First-principles data

Crystal & Space group & Theory & Result \\
\hline
CrTa₁₁ & Cmmm, orthorhombic & PBEsol & cell volume 411.0 Å³; number of atoms in the cell 24; volume per atom 17.12 Å³ \\
C₂Ta₃Te₂ & P3̄m1, trigonal & r²SCAN+rVV10 & conventional cell volume (7 atoms) 118.2 Å³; volume per atom 16.88 Å³ \\